DFT results

Cl4 Na1 Pu1 in P4/mmm / r2SCAN+rVV10 / me* (∥ ab): 9.5 m₀
Al1 Au6 Sr1 in R-3m / DFT-r2SCAN / DOS(EF) (with SOC): 0.20 per eV per atom
MgMnTi2O6 in R3, at 600 K / r2SCAN+U / 50% thermal conductivity accumulation frequency: 81 cm^-1 / 90% thermal conductivity accumulation frequency: 252 cm^-1
Cs2 O8 P2 Zr1 in P-3m1 / DFT-r2SCAN / electron DOS effective mass: 2.3 m₀ / effective density of states in the conduction band at 300 K: 8.8e+19 cm^-3 / E_CB2 − E_CB1: 0.24 eV / hole effective mass: 7.7 m₀ / valence band DOS mass: 23 m₀ / VB effective density of states at 300 K: 2.8e+21 cm^-3
K3 Na2 P3 Sn1 in Cmce, barium substitutional on potassium, site 8f at 0 0.24 0.18, in the growth that favours it most / r2SCAN+rVV10 with HSE06 band edges (remark: further charges may be stable) / ΔHf (EF = E_VBM + Eg/2): 0.10 eV
In1 Tm2 in P63/mmc / DFT-r2SCAN / unscreened Drude plasma frequency ħω_p: 3.23 eV / smallest eigenvalue of the unscreened plasma frequency tensor: 2.87 eV / energy of the lowest plasmon mode: 13.27 eV / localised surface plasmon Q factor (−ε1/ε2) for 633 nm light: 0.25 / solar-weighted absorptance of an optically thick sample: 46 % / visible light transmittance of a 10 nm film: 32 %
β-K2CO3, holes / r2SCAN with spin–orbit coupling (remark: The holes are so heavy that they may hop rather than move in bands, which the calculation assumes) / thermoelectric power (TEP) at 900 K with doping of 1e+18 per cubic centimetre: 836 μV K⁻¹ / thermoelectric power (TEP) at 900 K with doping of 1e+19 per cubic centimetre: 638 μV K⁻¹ / thermoelectric power (TEP) at 900 K with doping of 1e+20 per cubic centimetre: 439 μV K⁻¹ / thermoelectric power (TEP) at 900 K with doping of 1e+21 per cubic centimetre: 238 μV K⁻¹
Mg2 Na14 Te9 in P-3, fluorine substitutional on tellurium, site 6g at 0.05 0.69 0.66, in the growth that favours it most / r2SCAN+rVV10 with HSE06 band edges / ΔHf (EF = E_VBM + Eg/2): 1.31 eV
C5H10ErNO8 in P21 / r2SCAN+rVV10 / electron DOS effective mass: 6.1 m₀ / effective density of states in the conduction band at 300 K: 3.8e+20 cm^-3 / E_CB2 − E_CB1: 0.00 eV / hole effective mass: 13 m₀ / valence band DOS mass: 12 m₀ / VB effective density of states at 300 K: 1.1e+21 cm^-3
MnRh2Al4 in R-3m, on the lattice of MnCo2Al4 / DFT-PBEsol / net spin moment: 0.41 Bohr magnetons per atom
Ge1 O4 Sn1 in I-4m2 / SCAN+rVV10 / CBM effective mass: 0.25 m₀
Ag1 As2 Cu1 La2 O2 in P-4m2 / DFT-r2SCAN / worst-axis ρ0λ: 123 ×10⁻¹⁶ Ω m²
Au4 Ni1 Zn2 in I4/mmm / DFT-r2SCAN / average imaginary part of the interband relative permittivity (800–2500 nm): 67
YCu4Si3 in P4/mmm / DFT-r2SCAN / shear modulus μ: 64.6 GPa / Young modulus: 166 GPa / lateral contraction ratio ν: 0.28 / mass density: 5.96 g/cm3 / bulk modulus: 126 GPa / universal anisotropic index: 0.15
VFe4Au in F-43m / DFT-r2SCAN / DOS at EF: 0.68 per eV per atom
Hf2RhAl3 in P63/mmc / DFT-r2SCAN / electric field gradient (EFG) Vzz at hafnium nuclei: 1.21 ×10²¹ V/m² / η of the EFG at Hf: 0.00 / magnitude of e²qQ/h at the Hf site: 98.5 MHz / highest Hf NQR frequency: 21.1 MHz / electric field gradient (EFG) Vzz at rhodium nuclei: 3.05 ×10²¹ V/m² / η of the EFG at Rh: 0.00
As1 Na1 in Immm / DFT-r2SCAN / ΔHf: -0.35 eV atom⁻¹ [experimental value: As1 Na1 (P212121): formation enthalpy = -96.2 kJ/mol (single crystal, 298.15 K)]
ScSiTe3 in P-31m, Si vacancy, in the growth that favours it most / r2SCAN+rVV10 with HSE06 band edges (remark: further charges may be stable) / ΔHf (EF = E_VBM + Eg/2): 1.76 eV
Cl6 Mg1 Na1 Sc1 in P-31c / r2SCAN+rVV10 / stiffness matrix element C11: 58.9 GPa / stiffness matrix element C12: 24.9 GPa / stiffness matrix element C13: 15.9 GPa / stiffness matrix element C33: 34.2 GPa / stiffness matrix element C44: 12.5 GPa / stiffness matrix element C15: 3.4 GPa
Cd2 Hg1 S4 Sn1 in Pmm2 / DFT-r2SCAN / ΔHf: -0.48 eV atom⁻¹
Hf1 Se6 Zr2 in P-3m1, electrons / r2SCAN with spin–orbit coupling (remark: The undoped crystal's own electrons and holes change the coefficient by 10 μV/K or more up to 10¹⁹ per cm³ at 600 K and up to 10¹⁹ at 900 K, and the second set's often at heavier doping and lower temperature too. Those values hang on the gap, and on giving electrons and holes the same relaxation time. r2SCAN usually makes a gap too narrow. HSE06 gives these bands a gap of 0.82 eV) / thermoelectric power (TEP) at 300 K with doping of 1e+18 per cubic centimetre: -569 μV K⁻¹ / thermoelectric power (TEP) at 300 K with doping of 1e+19 per cubic centimetre: -372 μV K⁻¹ / thermoelectric power (TEP) at 300 K with doping of 1e+20 per cubic centimetre: -184 μV K⁻¹ / thermoelectric power (TEP) at 300 K with doping of 1e+21 per cubic centimetre: -60 μV K⁻¹
Ag1 Ca1 Mg1 in C2/m / DFT-r2SCAN / unscreened Drude plasma frequency ħω_p: 5.18 eV / smallest eigenvalue of the unscreened plasma frequency tensor: 4.36 eV / energy of the lowest plasmon mode: 8.79 eV / localised surface plasmon Q factor (−ε1/ε2) for 633 nm light: 1.7 / solar-weighted absorptance of an optically thick sample: 20 % / visible light transmittance of a 10 nm film: 43 %
AlB2-type MgB2 / PBEsol+SOC / electronic density of states near the Fermi level (within about 0.4 eV): 0.229 states/eV per atom
Ac1 Br6 Cs1 Tl2 in R3 / r2SCAN shifted to the HSE06 gap with spin–orbit coupling / refractive index perpendicular to the c axis at 589 nm: 1.93 / refractive index nc at 589 nm: 1.90